Computed values

At the r2SCAN+rVV10 level, a-La2O3-Al2O3 (42 mol% Al2O3, balance La2O3) (remark: a learned potential made the glass) shows a Cahill-Pohl lower limit to the thermal conductivity at 300 K of 0.82 W/mK, a high-temperature minimum thermal conductivity (Cahill model) of 0.91 W/mK, a longitudinal wave velocity of 4.93 km s⁻¹ and a transverse sound velocity of 2.49 km s⁻¹.